formula, symmetry, case, theory, result
tetragonal Ru2CaGe2, "I4/mmm, no. 139", -, "r²SCAN, harmonic", upper edge divided by lower edge of the lowest-frequency gap in the r2SCAN phonon spectrum (set to 1 without a gap) 1; E_ZPE (r2SCAN) 34.2 meV/atom; vibrational entropy S_vib at 298 K (r2SCAN) 154.0 J/(mol K)
Y3InO6, R-3, -, "r²SCAN, harmonic", upper edge divided by lower edge of the lowest-frequency gap in the r2SCAN phonon spectrum (set to 1 without a gap) 1.02; E_ZPE (r2SCAN) 59.4 meV/atom; vibrational entropy S_vib at 298 K (r2SCAN) 202 J/(mol K)
hexagonal Ti3GaN2, "P6_3/mmc, no. 194", -, "r²SCAN, harmonic", upper edge divided by lower edge of the lowest-frequency gap in the r2SCAN phonon spectrum (set to 1 without a gap) 1.36; E_ZPE (r2SCAN) 63.0 meV/atom; vibrational entropy S_vib at 298 K (r2SCAN) 114.6 J/(mol K)
orthorhombic BeTiB, "Imma, no. 74", -, "r²SCAN, harmonic", upper edge divided by lower edge of the lowest-frequency gap in the r2SCAN phonon spectrum (set to 1 without a gap) 1; E_ZPE (r2SCAN) 88.1 meV/atom; vibrational entropy S_vib at 298 K (r2SCAN) 36.9 J/(mol K)
tetragonal SnZnRu4Ta2, "P4/mmm, no. 123", element: Sn, "r²SCAN, harmonic", upper edge divided by lower edge of the lowest-frequency gap in the r2SCAN phonon spectrum (set to 1 without a gap) 1; E_ZPE (r2SCAN) 32.5 meV/atom; vibrational entropy S_vib at 298 K (r2SCAN) 248.8 J/(mol K); average vibrational frequency of Sn (r2SCAN) 178 cm^-1; r²SCAN average force constant of tin 241 N/m; one-dimensional root-mean-square displacement of tin at 0 K from r2SCAN 0.03 Å
hexagonal Zn4CuCa, "P-6m2, no. 187", element: Zn, "r²SCAN, harmonic", upper edge divided by lower edge of the lowest-frequency gap in the r2SCAN phonon spectrum (set to 1 without a gap) 1; E_ZPE (r2SCAN) 26.0 meV/atom; vibrational entropy S_vib at 298 K (r2SCAN) 223.2 J/(mol K); average vibrational frequency of Zn (r2SCAN) 136 cm^-1; r²SCAN average force constant of zinc 81 N/m; one-dimensional root-mean-square displacement of zinc at 0 K from r2SCAN 0.0473 Å
MgO2, Pa-3, -, "r²SCAN, harmonic", upper edge divided by lower edge of the lowest-frequency gap in the r2SCAN phonon spectrum (set to 1 without a gap) 1.51; E_ZPE (r2SCAN) 79.0 meV/atom; vibrational entropy S_vib at 298 K (r2SCAN) 41.7 J/(mol K); harmonic vibrational heat capacity per unit volume at 298 K calculated with r2SCAN 3.13 MJ/(m³·K)
tetragonal ZnFeMn6N2, "P4/mmm, no. 123", -, "r²SCAN, harmonic", upper edge divided by lower edge of the lowest-frequency gap in the r2SCAN phonon spectrum (set to 1 without a gap) 1.26; E_ZPE (r2SCAN) 49.7 meV/atom; vibrational entropy S_vib at 298 K (r2SCAN) 253 J/(mol K)
Zr2La2O7 pyrochlore, -, element: La, "r²SCAN, harmonic", upper edge divided by lower edge of the lowest-frequency gap in the r2SCAN phonon spectrum (set to 1 without a gap) 1.17; E_ZPE (r2SCAN) 57.6 meV/atom; vibrational entropy S_vib at 298 K (r2SCAN) 246 J/(mol K); average vibrational frequency of La (r2SCAN) 126 cm^-1; r²SCAN average force constant of lanthanum 182 N/m; one-dimensional root-mean-square displacement of lanthanum at 0 K from r2SCAN 0.0353 Å
PrHfF7, P21, -, "r²SCAN, harmonic", upper edge divided by lower edge of the lowest-frequency gap in the r2SCAN phonon spectrum (set to 1 without a gap) 1.34; E_ZPE (r2SCAN) 46.5 meV/atom; vibrational entropy S_vib at 298 K (r2SCAN) 253.8 J/(mol K)
Ti2Ag5B2, P-3m1, element: Ag, "r²SCAN, harmonic", upper edge divided by lower edge of the lowest-frequency gap in the r2SCAN phonon spectrum (set to 1 without a gap) 1.61; E_ZPE (r2SCAN) 49.9 meV/atom; vibrational entropy S_vib at 298 K (r2SCAN) 278.1 J/(mol K); average vibrational frequency of Ag (r2SCAN) 99 cm^-1; r²SCAN average force constant of silver 68 N/m; one-dimensional root-mean-square displacement of silver at 0 K from r2SCAN 0.0422 Å
monoclinic Ga2InTe3, "C2/m, no. 12", -, "r²SCAN+rVV10, harmonic", upper edge divided by lower edge of the lowest-frequency gap in the r2SCAN phonon spectrum (set to 1 without a gap) 1.08; E_ZPE (r2SCAN) 23.0 meV/atom; vibrational entropy S_vib at 298 K (r2SCAN) 255.6 J/(mol K)
orthorhombic Fe6GeTe6S2, "C222, no. 21", -, "r²SCAN+rVV10, harmonic", upper edge divided by lower edge of the lowest-frequency gap in the r2SCAN phonon spectrum (set to 1 without a gap) 1.04; E_ZPE (r2SCAN) 30.0 meV/atom; vibrational entropy S_vib at 298 K (r2SCAN) 554 J/(mol K)
Li5Ni4AlTi2O12, C2, -, "harmonic phonons (r²SCAN, with PBEsol+U's Born charges)", "upper edge divided by lower edge of the lowest-frequency gap in the r2SCAN phonon spectrum (set to 1 without a gap) 1; E_ZPE (r2SCAN) 70.5 meV/atom; vibrational entropy S_vib at 298 K (r2SCAN) 372 J/(mol K); constant-volume heat capacity at 298 K (r2SCAN, harmonic approximation) 449 J/(mol K); harmonic vibrational heat capacity per unit volume at 298 K calculated with r2SCAN 3.64 MJ/(m³·K)"
orthorhombic TaHfN2, "Pbcm, no. 57", -, "r²SCAN, harmonic", upper edge divided by lower edge of the lowest-frequency gap in the r2SCAN phonon spectrum (set to 1 without a gap) 1.91; E_ZPE (r2SCAN) 65.2 meV/atom; vibrational entropy S_vib at 298 K (r2SCAN) 80.8 J/(mol K)
orthorhombic perovskite HfCdO3, -, -, "r²SCAN, harmonic", upper edge divided by lower edge of the lowest-frequency gap in the r2SCAN phonon spectrum (set to 1 without a gap) 1.13; E_ZPE (r2SCAN) 55.6 meV/atom; vibrational entropy S_vib at 298 K (r2SCAN) 123.0 J/(mol K)